{"formula": "Rb2CuVS4", "sg": "Fddd", "case": "structure from r2SCAN with the rVV10 vdW correction", "xc": "DD-RSH-CAM with spin-orbit coupling", "computed bandgap energy [eV]": 3.5}